Compound & Space group & Case & Functional & Heat of solution of Fe [eV] & Heat of solution of Fe at saturation [eV] & Change of volume by one atom of Fe [Å³] \\
\hline
WC-type ruthenium monoboride & - & dilute limit of Fe doping & r2SCAN meta-GGA & 0.80 & 0.98 & -3.1 \\
orthorhombic Zr$_{3}$AlC & Cmcm & dilute limit of Fe doping & r2SCAN meta-GGA & 0.46 & 0.75 & -4.4 \\